Simulation summary

Calculations on L12 ScPt3 (Pm-3m) with DFT-PBE yield a unit cell volume of 64.28 Å³, a number of formula units Z of 1 and a volume per atom of 16.07 Å³.
Calculations on Hf2Al (I4/mcm) with DFT-PBEsol yield a unit cell volume of 237.3 Å³ and a number of formula units Z of 4.
Calculations on InS (P63/mmc, #194) with r2SCAN+rVV10 yield a unit cell volume (Z = 4) of 211.4 Å³.
Calculations on SeS (P3221, #154) with r2SCAN+D4 yield a unit cell volume (Z = 3) of 158.5 Å³ and a volume per atom of 26.41 Å³.
With MACE-MPA-0 (machine-learned potential), we obtain for MgZnTe2 (P-4m2, #115) a unit cell volume of 128.9 Å³ and a number of formula units Z of 1.
Calculations on Eu2ZnIn3 (Cm, #8) with DFT-r2SCAN yield a unit cell volume (Z = 2) of 319.1 Å³.
Calculations on CaSiSe3 (P21/c, #14) with r2SCAN+rVV10 yield a unit cell volume of 560.6 Å³ and a number of atoms in the cell of 20.
Calculations on CsCuHg2S3 (P42/mmc, #131) with DFT-r2SCAN yield a unit cell volume (Z = 2) of 359.2 Å³.